Simulation summary

Ag₃KRb₂As₂ [R3̄m, rhombohedral] by HSE06 -> calculated least direct gap 1.92 eV, calculated band gap with spin-orbit coupling 1.84 eV